{"formula": "U3BC3", "sg": "P4/nmm", "xc": "r2SCAN", "mass per unit volume [g/cc]": 12.97, "energy relative to the most stable decomposition products [meV/atom]": 23, "E_coh [eV atom⁻¹]": 6.84, "DOS(EF) [per eV per atom]": 0.82}
{"formula": "Ti2TaOs2Ir", "sg": "P-3m1", "xc": "PBE", "mass per unit volume [g/cc]": 15.26, "energy relative to the most stable decomposition products [meV/atom]": 116, "E_coh [eV atom⁻¹]": 7.69, "DOS(EF) [per eV per atom]": 1.43}
{"formula": "Na2PtO3", "sg": "C2/m", "xc": "PBE", "mass per unit volume [g/cc]": 6.85, "energy relative to the most stable decomposition products [meV/atom]": 5, "E_coh [eV atom⁻¹]": 4.00}
{"formula": "CsYZnTe3", "sg": "Cmcm", "xc": "r2SCAN", "mass per unit volume [g/cc]": 5.02, "energy relative to the most stable decomposition products [meV/atom]": -23, "E_coh [eV atom⁻¹]": 3.50, "lab value": "density 5.229 g/cm³ (orthorhombic, 153 K, X-ray density)"}
{"formula": "CsSbO2", "sg": "Pbcm", "xc": "r2SCAN", "mass per unit volume [g/cc]": 4.75, "energy relative to the most stable decomposition products [meV/atom]": 14, "E_coh [eV atom⁻¹]": 3.85}
{"formula": "mercury telluride", "sg": "Pnma", "xc": "r²SCAN+D4", "mass per unit volume [g/cc]": 8.14, "energy relative to the most stable decomposition products [meV/atom]": 80, "lab value": "HgTe (zincblende, F-43m): density 8.1 g/cm³ (300 K)"}
{"formula": "LiBa3N", "sg": "P63/mmc", "xc": "r2SCAN", "mass per unit volume [g/cc]": 3.51, "energy relative to the most stable decomposition products [meV/atom]": -13, "E_coh [eV atom⁻¹]": 2.87, "DOS(EF) [per eV per atom]": 0.71}
{"formula": "Heusler Au2MnAl", "xc": "r2SCAN", "mass per unit volume [g/cc]": 12.25, "energy relative to the most stable decomposition products [meV/atom]": 16, "E_coh [eV atom⁻¹]": 3.78, "DOS(EF) [per eV per atom]": 0.36}
{"formula": "YMn7O12", "sg": "Im-3", "xc": "r²SCAN+U", "mass per unit volume [g/cc]": 5.38, "energy relative to the most stable decomposition products [meV/atom]": 49, "DOS(EF) [per eV per atom]": 0.15}
{"formula": "PICl6", "sg": "P1", "xc": "r²SCAN+D4", "mass per unit volume [g/cc]": 2.38, "energy relative to the most stable decomposition products [meV/atom]": 79, "lab value": "PICl6 (tetragonal, P-421m): density 2.53 g/cm³ (single crystal, X-ray density from lattice constants, X-ray diffraction)"}
{"formula": "MgZnS2", "sg": "P-4m2", "xc": "PBEsol", "mass per unit volume [g/cc]": 3.063, "mean nearest-neighbor separation [angstrom]": 2.362, "mean Zn–neighbor distance (4 nearest neighbors) [angstrom]": 2.339, "mean Mg–neighbor distance (4 nearest neighbors) [angstrom]": 2.430}
{"formula": "Ti3SnH", "sg": "P63/mmc", "xc": "r2SCAN", "mass per unit volume [g/cc]": 6.04, "energy relative to the most stable decomposition products [meV/atom]": 44, "E_coh [eV atom⁻¹]": 4.33, "DOS(EF) [per eV per atom]": 0.76}
{"formula": "WNiB", "sg": "Cmcm", "xc": "r2SCAN", "mass per unit volume [g/cc]": 13.49, "E_coh [eV atom⁻¹]": 6.55, "DOS(EF) [per eV per atom]": 0.487}
{"formula": "YFeC", "sg": "P4/mmm", "xc": "r2SCAN", "mass per unit volume [g/cc]": 5.48, "E_coh [eV atom⁻¹]": 5.72, "DOS(EF) [per eV per atom]": 0.387}
{"formula": "bismuth oxide", "sg": "P-3m1", "xc": "r²SCAN+rVV10", "mass per unit volume [g/cc]": 10.22, "E_coh [eV atom⁻¹]": 3.98, "lab value": "Bi2O3 (P21/c): cohesive energy 3.61 eV per atom (heats of formation); Bi2O3 (α, P21/c): density 9.39 g/cm³"}
{"formula": "KSbO3", "sg": "R-3", "xc": "r2SCAN", "mass per unit volume [g/cc]": 4.51, "E_coh [eV atom⁻¹]": 4.16}
{"formula": "CsPdF6", "sg": "R-3", "xc": "r²SCAN+rVV10", "mass per unit volume [g/cc]": 4.55, "energy relative to the most stable decomposition products [meV/atom]": -18, "E_coh [eV atom⁻¹]": 3.15, "DOS(EF) [per eV per atom]": 0.70}
{"formula": "NaIn2Pb", "sg": "P4/mmm", "xc": "PBE", "mass per unit volume [g/cc]": 6.89, "energy relative to the most stable decomposition products [meV/atom]": 3, "E_coh [eV atom⁻¹]": 2.26, "DOS(EF) [per eV per atom]": 0.40}
{"formula": "Cu3InSe4", "sg": "I-42m", "xc": "PBEsol", "mass per unit volume [g/cc]": 5.93, "DOS(EF) [per eV per atom]": 0.68}
{"formula": "shandite-type Ni3Tl2S2", "xc": "r2SCAN", "mass per unit volume [g/cc]": 8.92, "energy relative to the most stable decomposition products [meV/atom]": 0, "E_coh [eV atom⁻¹]": 3.77, "DOS(EF) [per eV per atom]": 0.55}
{"formula": "CdBrCl", "sg": "Pnma", "xc": "r²SCAN+D4", "mass per unit volume [g/cc]": 4.72, "energy relative to the most stable decomposition products [meV/atom]": 12}
{"formula": "YNi4In", "sg": "F-43m", "xc": "r2SCAN", "mass per unit volume [g/cc]": 8.54, "energy relative to the most stable decomposition products [meV/atom]": -19, "E_coh [eV atom⁻¹]": 4.54, "DOS(EF) [per eV per atom]": 0.67}
{"formula": "NiPdBi2", "sg": "P-3m1", "xc": "r2SCAN", "mass per unit volume [g/cc]": 11.56, "E_coh [eV atom⁻¹]": 3.46, "DOS(EF) [per eV per atom]": 0.57}
{"formula": "TlAuCl6", "sg": "F-43m", "xc": "r2SCAN", "mass per unit volume [g/cc]": 4.26, "energy relative to the most stable decomposition products [meV/atom]": 156, "E_coh [eV atom⁻¹]": 2.15}
{"formula": "CaPt2Be", "sg": "P63/mmc", "xc": "r²SCAN+rVV10", "mass per unit volume [g/cc]": 10.35, "E_coh [eV atom⁻¹]": 5.24, "DOS(EF) [per eV per atom]": 0.35}
{"formula": "Sc2YN3", "sg": "I4/mmm", "xc": "PBEsol", "mass per unit volume [g/cc]": 4.961, "mean nearest-neighbor separation [angstrom]": 2.215, "unit-cell edge length a [angstrom]": 3.274, "c lattice constant [angstrom]": 13.79, "average distance from the Y site to its 6 nearest neighbors [angstrom]": 2.335}
{"formula": "fluorite-type strontium chloride", "xc": "r2SCAN", "mass per unit volume [g/cc]": 3.08, "energy relative to the most stable decomposition products [meV/atom]": -270, "E_coh [eV atom⁻¹]": 4.32, "lab value": "density 3.05 g/cm³ (288 to 298 K), cohesive energy 302.7 kcal/mol (298 K)"}
{"formula": "Cs2Sn2S3", "sg": "I-4", "xc": "r2SCAN", "mass per unit volume [g/cc]": 3.62, "E_coh [eV atom⁻¹]": 3.30}
{"formula": "lanthanum oxyfluoride", "sg": "P-43m", "xc": "r2SCAN", "mass per unit volume [g/cc]": 6.00, "energy relative to the most stable decomposition products [meV/atom]": 13, "E_coh [eV atom⁻¹]": 6.69, "lab value": "LaOF (CaF2 type, Fm-3m): density 6 g/cm³ (X-ray density from lattice constants, X-ray diffraction)"}
{"formula": "Pd6InPo2", "sg": "I4mm", "xc": "r2SCAN", "mass per unit volume [g/cc]": 10.99, "energy relative to the most stable decomposition products [meV/atom]": -7, "E_coh [eV atom⁻¹]": 3.84, "DOS(EF) [per eV per atom]": 0.34}
{"formula": "V3Ni6C2", "sg": "I4/mmm", "xc": "r2SCAN", "mass per unit volume [g/cc]": 7.75, "energy relative to the most stable decomposition products [meV/atom]": 124, "E_coh [eV atom⁻¹]": 5.39, "DOS(EF) [per eV per atom]": 0.77}
{"formula": "LiEuH3", "sg": "Pm-3m", "xc": "r2SCAN", "mass per unit volume [g/cc]": 5.22, "energy relative to the most stable decomposition products [meV/atom]": -8, "E_coh [eV atom⁻¹]": 2.76, "DOS(EF) [per eV per atom]": 0.04}